Computed values

DFT (LDA) predicts that MgHgSe2 (space group P3m1) has a conventional cell volume of 109.6 Å³, a number of formula units Z of 1 and a volume per atom of 27.40 Å³.

CHGNet 0.3.0 (machine-learned potential) gives CaCu5-type Cu₅La a unit-cell volume (6 atoms) of 94.54 Å³.

PET-MAD-S 1.6 (machine-learned potential) predicts that cubic Pt₇Te (space group Fm3̄m) has a volume of the conventional unit cell (Z = 4) of 514.4 Å³.

HSEsol gives orthorhombic BeMn₂₃Ba₁₂P₂₄ (space group I222) a volume of the unit cell of 2537 Å³ and a number of atoms in the cell of 120.